Compound, Symmetry, Theory, Result
C16Ta8TiTm7, P-1, PBEsol, volume of the unit cell (32 atoms) 390.7 Å³
In2SSe, R3m, MACE-MPA-0+D3(BJ) (machine-learned potential), "volume of the unit cell (hexagonal axes, 12 atoms) 344.2 Å³; volume per atom 28.69 Å³"